First-principles data

a Lu3Si5 contact to AlSb(110) was studied in r²SCAN with HSE06 band edges (remark: this method failed a lab check: a barrier's change between two contacts on one III–V crystal; this method failed a lab check: a barrier's change between two nitrides or other such compounds on Si or Ge), where its Schottky barrier Φn equals 0.80 eV and its Schottky barrier Φp equals 0.77 eV.

fcc Pt(100)/cubic SrTiO3(100), coincidence cell 4 was studied in r²SCAN+rVV10 with HSE06 band edges (remark: this method failed a lab check: a barrier's change between two metals on one substrate), where its Schottky barrier Φn equals 0.883 eV and its Schottky barrier Φp equals 2.45 eV. Experimentally, Pt on SrTiO3 has a Schottky barrier for electrons of 1.1 eV.

Within r²SCAN+rVV10 with HSE06 band edges, the Ir(001)/SnO2(100) interface is found to have a Schottky barrier Φn of 0.23 eV.

ML WSSe (Se side down) contacted by Ta(100) was studied in r²SCAN+rVV10 with HSE06 band edges (remark: this method failed a lab check: a barrier's change between two contacts, against spectra), where its Schottky barrier Φn equals 0.687 eV and its Schottky barrier Φp equals 1.243 eV.

the Au(111)/Pb-ended PbTiO3(100) interface was studied in r²SCAN+rVV10 with HSE06 band edges, where its Schottky barrier Φn equals 2.11 eV.

Within r²SCAN with HSE06 band edges, a W contact to AlGaN2(000-1) (remark: this method failed its lab check) is found to have a Schottky barrier Φn of 2.07 eV and a Schottky barrier Φp of 2.12 eV.

Within r²SCAN+rVV10 with HSE06 band edges, the Ni(001)/BeAl2O4(100) interface is found to have a Schottky barrier Φn of 4.79 eV.

Within r²SCAN+rVV10 with HSE06 band edges, Pnnm PtGe2(101) on Fd-3m C(100), fit 3 (remark: this method failed a lab check: a barrier's change between two metals on one substrate) is found to have a Schottky barrier Φn of 4.47 eV and a Schottky barrier Φp of 0.838 eV.